{"formula": "Sc2Ir5Sn", "sg": "Pbam", "xc": "r2SCAN", "interband imaginary permittivity ε″ at 0.5 eV": 58, "interband imaginary permittivity ε″ at 0.75 eV": 51, "interband imaginary permittivity ε″ at 1 eV": 40, "interband imaginary permittivity ε″ at 1.25 eV": 29, "interband imaginary permittivity ε″ at 1.5 eV": 28, "interband imaginary permittivity ε″ at 2 eV": 27}
{"formula": "orthorhombic KTlAgCl4", "sg": "Cmcm", "xc": "r2SCAN+rVV10", "interband imaginary permittivity ε″ at 0.5 eV": 13, "interband imaginary permittivity ε″ at 0.75 eV": 11, "interband imaginary permittivity ε″ at 1 eV": 6.3, "interband imaginary permittivity ε″ at 1.25 eV": 1.9, "interband imaginary permittivity ε″ at 1.5 eV": 1.4, "interband imaginary permittivity ε″ at 2 eV": 1.7}
{"formula": "Pd5AuSn4", "sg": "Immm", "xc": "r2SCAN", "interband imaginary permittivity ε″ at 0.5 eV": 92, "interband imaginary permittivity ε″ at 0.75 eV": 51, "interband imaginary permittivity ε″ at 1 eV": 31, "interband imaginary permittivity ε″ at 1.25 eV": 25, "interband imaginary permittivity ε″ at 1.5 eV": 20, "interband imaginary permittivity ε″ at 2 eV": 14}
{"formula": "MgZn2-type TbRe2", "xc": "r2SCAN", "interband imaginary permittivity ε″ at 0.5 eV": 76, "interband imaginary permittivity ε″ at 0.75 eV": 77, "interband imaginary permittivity ε″ at 1 eV": 53, "interband imaginary permittivity ε″ at 1.25 eV": 50, "interband imaginary permittivity ε″ at 1.5 eV": 39, "interband imaginary permittivity ε″ at 2 eV": 27}